DFT results

With r2SCAN meta-GGA, we obtain for VMoRu6 [Amm2] a cell volume (Z = 2) of 219.5 Å³.

With r2SCAN meta-GGA, we obtain for tetragonal H₂NiO₃Sr₃ [P4/mmm] a unit-cell volume of 118.6 Å³ and a number of formula units Z of 1.

Calculations on hexagonal MoPtSe₄ [P-6m2] with rVV10 yield a volume of the unit cell (6 atoms) of 132.3 Å³ and a volume per atom of 22.04 Å³.

With r2SCAN meta-GGA, we obtain for tetragonal AgBa₂Ga₃Ge₄ [P-4m2] a volume of the unit cell (Z = 1) of 228.7 Å³.

With PET-OMAD-S (machine-learned potential), we obtain for rhombohedral CoOPtSe [R3m] a conventional cell volume (hexagonal axes, Z = 3) of 159.6 Å³ and a volume per atom of 13.30 Å³.

With r²SCAN+rVV10, we obtain for Ca4PtN3 [Amm2] a cell volume V (Z = 2) of 313.3 Å³.

Calculations on CuNbAl2 [P4/mmm] with DFT (PBEsol) yield a conventional cell volume of 58.37 Å³, a number of formula units Z of 1 and a volume per atom of 14.59 Å³.

Calculations on YCu3Ga4O12 [C2/m] with r2SCAN meta-GGA yield a conventional cell volume of 464.0 Å³ and a number of atoms in the cell of 40.

With DFT (PBEsol), we obtain for orthorhombic Pd₅Ti₂Zr [Imm2] a unit cell volume of 504.3 Å³ and a number of atoms in the cell of 32.

Calculations on anti-ThCr2Si2-type Er2BiO2 [I4/mmm] with DFT (PBEsol) yield a cell volume (Z = 2) of 199.0 Å³.

With r2SCAN meta-GGA, we obtain for Mg2Pd3As2 [C2/m] a unit cell volume (Z = 2) of 237.2 Å³ and a volume per atom of 16.94 Å³.

With r2SCAN meta-GGA, we obtain for orthorhombic LaN₂W [Pnma] a unit-cell volume of 220.8 Å³ and a number of formula units Z of 4.

With rVV10, we obtain for orthorhombic C₁₄H₈ClNO₂ [P2₁2₁2₁] a cell volume of 1075 Å³, a number of atoms in the cell of 104 and a volume per atom of 10.33 Å³.

With r2SCAN meta-GGA, we obtain for tetragonal HfNbO₆Sr₂ [P4/mmm] a conventional cell volume of 135.7 Å³ and a number of formula units Z of 1.

Calculations on orthorhombic GeNiYb₂ [Amm2] with DFT (PBE) yield a unit cell volume (8 atoms) of 177.0 Å³ and a volume per atom of 22.12 Å³.

Calculations on tetragonal Mn₁₂P₅ [I4/m] with r2SCAN meta-GGA yield a volume of the unit cell (Z = 2) of 418.2 Å³ and a volume per atom of 12.30 Å³.

With r²SCAN+U, we obtain for monoclinic Co₂F₇La [P2₁/c] a cell volume (40 atoms) of 484.4 Å³.

With MACE-MPA-0 (machine-learned potential), we obtain for monoclinic Cl₆CsTa [C2/m] a cell volume V of 583.1 Å³ and a number of atoms in the cell of 16.

Calculations on tetragonal TiVZn₄ [P4/mmm] with DFT (PBEsol) yield a unit cell volume of 82.76 Å³ and a number of formula units Z of 1.

With r2SCAN meta-GGA, we obtain for Cs2Na2HfSe3S [P1] a unit cell volume of 339.5 Å³ and a number of formula units Z of 1.

Calculations on monoclinic MgO₄Zn₃ [Pm] with rigid-ion Morse (force field) yield a cell volume V (8 atoms) of 93.89 Å³.

Calculations on orthorhombic InNZr₃ [Pmmm] with WC yield a unit cell volume (Z = 1) of 92.00 Å³ and a volume per atom of 18.40 Å³.

Calculations on SrSbNO2 [I4/mcm] with DFT (PBEsol) yield a volume of the unit cell of 260.8 Å³ and a number of formula units Z of 4.

Calculations on C15 CaIr₂ with PET-OMat-S (machine-learned potential) yield a volume of the unit cell of 435.0 Å³, a number of atoms in the cell of 24 and a volume per atom of 18.12 Å³.

With r2SCAN meta-GGA, we obtain for PbHfO3 [Pbam] a unit cell volume of 564.0 Å³ and a number of atoms in the cell of 40.

With rSCAN, we obtain for orthorhombic AgSTeY [Cmm2] a unit cell volume (Z = 4) of 406.0 Å³ and a volume per atom of 25.38 Å³.

With SevenNet-l3i5 (machine-learned potential), we obtain for orthorhombic O₃SnSr [Imma] a unit-cell volume (Z = 4) of 275.7 Å³.

With r2SCAN meta-GGA, we obtain for orthorhombic KS₃Tl [Cmc2₁] a unit cell volume of 540.5 Å³ and a number of formula units Z of 4.

With rev-vdW-DF2, we obtain for trigonal Nb₂SeTe₅Zr [P3m1] a conventional cell volume of 240.2 Å³ and a number of atoms in the cell of 9.

Calculations on triclinic As₄CuH₁₀O₁₆ [P-1] with r²SCAN+rVV10 yield a unit cell volume of 308.4 Å³, a number of formula units Z of 1 and a volume per atom of 9.950 Å³.

Calculations on orthorhombic BeTe [Pnma] with r2SCAN meta-GGA yield a unit cell volume (16 atoms) of 420.8 Å³.

Calculations on orthorhombic CoMnNiPt [Pmm2] with DFT (PBEsol) yield a cell volume (4 atoms) of 48.42 Å³.